Simulation summary

formula	space group	method	free-carrier plasma frequency [eV]	r.m.s. Fermi speed [×10⁵ m/s]	product of resistivity and mean free path [×10⁻¹⁶ Ω m²]	minimum plasma energy ħω_p [eV]	maximum plasma frequency [eV]	ρλ product along the best axis [×10⁻¹⁶ Ω m²]
Ba3Pd8Au	R3m	r²SCAN	2.88	3.27	20.0	2.70	2.96	19.1
ScMg4Zr	No. 47	r²SCAN	3.51	3.54	15.4	2.64	4.53	9.48